1. cadmium dibromide (CdBr2) (#186), electrons: r2SCAN + SOC S at carrier concentration 1e+18 cm⁻³ and T = 900 K -482 μV/K, S at carrier concentration 1e+19 cm⁻³ and T = 900 K -287 μV/K, S at carrier concentration 1e+20 cm⁻³ and T = 900 K -120 μV/K